Computed values

Compound  Space group  Method  Strongest infrared line wavenumber [1/cm]  Intensity of the strongest IR band [km/mol]  IR intensity summed over all modes [km/mol]  Highest polar LO phonon frequency [1/cm]
BaBi2Al2O7  R32  DFT-r2SCAN  716  1680  7257  961
Ca3BN3  P4/mmm, #123  DFT-r2SCAN  240  2281  6835  1775
Zn2Pt3O8  C2/m  DFT-r2SCAN  509  1304  6333  699
KLiSi2O5  P21, #4  DFT-r2SCAN  956  836  5355  1170